r2SCAN meta-GGA run on Ba2Pd2Al3 [C2/m] finished: absorption cross section per unit volume of a small sphere in water from 400 to 700 nm = 24 μm²/μm³, absorption cross section per unit volume of a small sphere in water from 700 to 1350 nm = 7.4 μm²/μm³
r2SCAN meta-GGA run on LiMgHfNbO6 [R3] finished: incompressibility = 147 GPa
DFT (PBEsol) run on RbKTl2Au4Te4 [C2/m] finished: wavenumber of the lowest-lying optical phonon at the Brillouin zone centre (negative if imaginary) = 26.68 1/cm
r2SCAN meta-GGA run on MnFeSn4 [I4/mcm] finished: principal EFG component Vzz at the Mn site = -4.53 ×10²¹ V/m², ηQ(Mn) = 0.22, absolute value of the nuclear quadrupole coupling constant of manganese = 36.2 MHz, highest nuclear quadrupole resonance frequency of manganese = 10.7 MHz, principal EFG component Vzz at the Fe site = -1.74 ×10²¹ V/m², ηQ(Fe) = 0.90
the RPA on the volume (on r2SCAN's orbitals) run on AgPd2Se3 [P-3m1] finished: RPA atomic volume = 20.17 Å³ per atom
PBEsol+DMFT run on CoNiIn2 [P4/mmm] finished: largest lasting magnetic moment of any d shell in the paramagnetic regime = 0.495 Bohr magnetons, max. d-shell μ_inst = 1.433 Bohr magnetons, QP mass enhancement = 1.814
r2SCAN+U run on BaFe2(P2O7)F2 [Pmmn], at 300 K finished: κ_lat (a axis) = 1.8 W m-1 K-1, LTC along the b-axis = 2.0 W m-1 K-1, κL along c = 2.0 W m-1 K-1
r2SCAN meta-GGA run on Rh2Sb deposited on 3C-SiC(001) finished: specific interface energy γi = 0.99 J/m2
rev-vdW-DF2 run on Ti2SnPtS8 [P2/m], (001)-plane biaxial strain: +1% finished: atomic volume = 20 Å³ per atom
r2SCAN meta-GGA run on Ca2CuFeO3Se [P4/nmm] finished: TN = 452 K, mean-field estimate of the ordering temperature = 1050 K, θCW = -1060 K, bandwidth of the spin-wave dispersion = 114 meV, fastest spin-wave speed = 47 km s⁻¹
r2SCAN meta-GGA run on Ta5W [C2/m] finished: reflectivity (450 nm) = 46 %, reflectivity (550 nm) = 43 %, reflectivity (633 nm) = 47 %, reflectivity (650 nm) = 49 %
r2SCAN meta-GGA run on Ni3Cu2Zn4 [C2/m] finished: ħω_p = 5.93 eV, RMS Fermi velocity = 6.35 ×10⁵ m/s, λ × ρ0 = 9.28 ×10⁻¹⁶ Ω m², minimum unscreened plasma frequency = 5.05 eV, largest principal plasma frequency = 6.68 eV, best-axis ρλ = 7.52 ×10⁻¹⁶ Ω m²